| formula | symmetry | system | method | remark | substitution energy [eV] |
|---|---|---|---|---|---|
| MgAl2Se4 | No. 82 | Sb_Se defect, 1 in 20 | r2SCAN | - | 2.72 |
| RbLiCrO4 | No. 173 | S_O defect (5-fold site), 1 in 24 | r2SCAN+rVV10 | - | 2.59 |
| L12 TaCo3 | No. 221 | As_Co defect, 1 in 24 | SOGGA11 | - | -0.34 |
| A15 Nb3Sn | - | Na_Nb defect, 1 in 24 | PET-MAD-S 1.6 (machine-learned potential) | - | 2.21 |
| TaRuB | Pmma | Nb substituting for Ta (11-fold site), 1 in 12 | HSE06 | doubtful: the cells may differ in a second way, such as a distortion that only some of them made, so their differences needn't come from the stated change | -0.09 |
| W13Cr3 | No. 38 | Ti_W defect (site 2 of 7), 1 in 26 | HSE06 | - | -0.62 |
| RbK2BiI6 | No. 146 | Ba_K defect (site 1 of 2), 1 in 8 | PET-OMat-S+D3(BJ) (machine-learned potential) | - | -1.47 |
| rhombohedral BaBiO3 | No. 148 | Y_Bi defect (site 1 of 2), 1 in 6 | mBEEF | doubtful: it includes the strain energy of another functional's geometry | -6.88 |
| InS | No. 58 | Hg_In defect, 1 in 16 | r2SCAN+rVV10 | - | 1.83 |
| LiTaCoGa | No. 216 | Nb_Ta defect, 1 in 8 | MS-PBEl | doubtful: it includes the strain energy of another functional's geometry | -0.14 |
| Li7AuN2 | No. 65 | Si_N defect, 1 in 12 | r2SCAN | - | 2.26 |
| MnFeRh4Al2 | No. 123 | Zn_Rh defect, 1 in 16 | PBEsol | - | 1.29 |
| CaYAgIn | No. 216 | Si_In defect, 1 in 8 | PET-OMAD-S (machine-learned potential) | - | -0.33 |
| NaAuI4O12 | No. 1 | Mo_I defect (site 2 of 4), 1 in 8 | PBEsol | - | -4.35 |
| Pb3SnSSe3 | Pmm2 | As substituting for Se (site 2 of 3), 1 in 12 | r2SCAN | doubtful: the cells may differ in a second way, such as a distortion that only some of them made, so their differences needn't come from the stated change | 1.17 |
| Pt3Ag2 | No. 1 | Pb_Ag defect (site 3 of 4), 1 in 12 | MS-B86bl | doubtful: it includes the strain energy of another functional's geometry | -0.13 |
| VMo2NbSe8 | No. 187 | Cl_Se defect (site 4 of 4), 1 in 24 | rVV10 | doubtful | -1.17 |
| PdNi7Ge4 | Pm | Ir substituting for Ni (site 2 of 7), 1 in 14 | HSE06 | - | -0.02 |
| ScHf2Pt2 | No. 127 | Mg_Sc defect, 1 in 6 | r2SCAN | - | 0.11 |
| Sr2B2S5 | No. 1 | Sb_S defect (site 5 of 5), 1 in 20 | PBEsol | - | 3.40 |
| Mg2Pb4S3Se3 | No. 1 | Sb_S defect (site 2 of 3), 1 in 6 | LDA | doubtful: it includes the strain energy of another functional's geometry | 2.34 |
| In7P3As3Sb | Imm2 | S substituting for P (site 2 of 3), 1 in 6 | vdW-DF-C09 | doubtful: it includes the strain energy of another functional's geometry | -0.34 |
| GeAsSe | - | Te_As defect in a sheet, 1 in 12 | SevenNet-0 (machine-learned potential) | - | 0.04 |
| YAu2 | No. 139 | Zn_Au defect, 1 in 18 | PBEsol | - | 0.83 |